Computed values

formula & space group & theory & remark & formation energy referenced to the R3 phases of Mg$_{3}$Al$_{2}$Se$_{6}$ and Ca$_{3}$Al$_{2}$Se$_{6}$ [meV per atom] \\
\hline
CaMg2Al2Se6 & P1 & PBEsol & doubtful: the cell and its end members may not have kept one structure & 19.49 \\